Be2CuAlTe4 (space group I-42m)
functional: TASK
orientationally averaged effective hole mass (harmonic average): 0.380 m0

Cu2HgSnTe3S (space group Cm), at 300 K
functional: r2SCAN+rVV10
intragranular κ_lat along the a axis (grain size 100 nm): 1.3 W m⁻¹ K⁻¹
lattice thermal conductivity along the b axis within a single 100 nm grain: 1.2 W m⁻¹ K⁻¹
c-axis lattice thermal conductivity of a single 100 nm grain: 0.91 W m⁻¹ K⁻¹

NaUN2 (space group R-3m)
functional: r2SCAN
incompressibility: 99 GPa

RbAlN₄H₈ (space group No. 85)
functional: r2SCAN+rVV10
hull distance: 0.0 meV per atom
cohesive energy of the solid: 3.63 eV/atom
crystal density: 2.20 g/cm³

Al₂Ni₃La (space group No. 191)
functional: r2SCAN
remark: metallic, and in good metals electrons carry most of the heat
bulk/shear modulus ratio: 1.97
longitudinal wave velocity: 5.57 km s⁻¹
speed of sound (transverse waves): 3.06 km s⁻¹
average acoustic velocity: 3.41 km s⁻¹
θD: 407 K
κL,min: 1.0 W m⁻¹ K⁻¹

matlockite PbClF, electrons
functional: r2SCAN + spin-orbit coupling
S at carrier concentration 1e+18 cm⁻³ and T = 600 K: -507 μV K⁻¹
S at carrier concentration 1e+19 cm⁻³ and T = 600 K: -312 μV K⁻¹
S at carrier concentration 1e+20 cm⁻³ and T = 600 K: -142 μV K⁻¹
S at carrier concentration 1e+21 cm⁻³ and T = 600 K: -97 μV K⁻¹

GaCo₁₅Zn₇CaS₃₂ (space group No. 160)
functional: r2SCAN
ΔEf: -0.67 eV/atom

CrK₄Cl₆ (space group No. 128)
functional: r2SCAN+U+rVV10
net magnetic moment μ: 0.00 Bohr magnetons per atom

MgBaB₁₂ (space group No. 225)
functional: r2SCAN
ΔEf: -0.25 eV/atom

Cu₂PbBaF₈ (space group No. 97)
functional: r2SCAN
electron effective mass mn* (density of states): 26 m0
CB effective density of states at room temperature: 3.2e+21 cm^-3
ΔE to next CB (same spin): 0.00 eV
effective mass (holes): 9.5 m0
hole density-of-states effective mass: 14 m0
effective density of states in the valence band at room temperature: 1.3e+21 cm^-3

(100)-oriented CuAg₃Cl₄ surface (space group No. 31)
functional: r2SCAN+rVV10
specific surface energy: 0.22 J/m²

Pt₉CrSb₂ (space group No. 123)
functional: r2SCAN
modulus of the Cr atomic spin moment with SO coupling: 3.41 Bohr magnetons

Ba5TeS4 (space group I4/m)
functional: r2SCAN+rVV10
crystal density: 4.50 g/cm³
ΔE vs. competing phases: 38 meV per atom
cohesive energy of the solid: 4.92 eV/atom

wurtzite AlN (space group P63mc), Ga on Al's site next to Zn on Al's site
functional: PBE0
ε(+1/0) − Ev: 0.51 eV
ε(0/−1) − Ev: 1.28 eV

LaMoO4 (space group P21/c)
functional: r2SCANh
net magnetic moment μ: 0.00 Bohr magnetons per atom

IrPd5Zn6 (space group Cmmm)
functional: r2SCAN
σ_abs/V for a small spherical nanoparticle in water at λ = 400–700 nm: 22 μm²/μm³
σ_abs/V for a small spherical nanoparticle in water at λ = 700–1350 nm: 6.3 μm²/μm³

TaRhPd6 (space group I4/mmm)
functional: r2SCAN
orbital-resolved DOS at EF for Ta 5d (eV⁻¹ per Ta atom): 0.20
orbital-resolved DOS at EF for Rh 4d (eV⁻¹ per Rh atom): 1.43
orbital-resolved DOS at EF for Pd 4d (eV⁻¹ per Pd atom): 0.61

CaIrP (space group I41md)
functional: r2SCAN
450 nm reflectance: 49 %
550 nm reflectance: 45 %
633 nm reflectance: 50 %
650 nm reflectance: 51 %

InVO₈Se₂ (space group No. 6)
functional: r2SCAN
remark: signs depend on the cell's orientation
nonlinear optical coefficient d12: -11.2 pm/V
nonlinear optical coefficient d13: -4.79 pm/V
nonlinear optical coefficient d33: -0.81 pm/V
nonlinear optical coefficient d32: 0.42 pm/V
nonlinear optical coefficient d31: -0.38 pm/V
nonlinear optical coefficient d11: -0.28 pm/V

Ba3Al2Bi4 (space group C2/c)
functional: r2SCAN+rVV10 shifted to the HSE06 gap
n (λ = 589 nm, E at 3° to a): 3.81
b-axis refractive index at 589 nm: 4.12
refractive index approximately perpendicular to (001) at a wavelength of 589 nm: 4.28

rutile SnO₂, +1.6% uniaxial strain along [110]
functional: PBEsol
frequency of the lowest Γ-point optical mode (negative values denote imaginary frequencies): 111.1 cm^-1

Ge0.633Cr0.367Te (space group R3m), random alloy
functional: r2SCAN+rVV10
volume: 24.9 Å³ per atom

Zr7Sn (space group Fm-3m)
functional: r2SCAN
Fermi-level density of states g(EF) in the presence of SOC: 1.29 per eV per atom

AlGaN₂ (space group No. 129)
functional: PBEsol
remark: without LO-TO splitting
highest-frequency Γ mode without LO–TO splitting: 713 cm^-1